compound & space group & method & unit-cell volume [Å³] & number of formula units Z \\
\hline
CsRbClI & Cmm2, orthorhombic & PET-OMAD-S (machine-learned potential) & 298.5 & 2 \\